Task: estimate the r²SCAN+rVV10, from the Fermi surface result for Ta₂Te in P4/nmm, #129.
Answer: average unscreened plasma frequency 2.34 eV

Q: What does DFT-r2SCAN give for ReB2-type WB2 in P63/mmc?
A: The resistivity ρ at 300 K is 10.5 μΩ cm.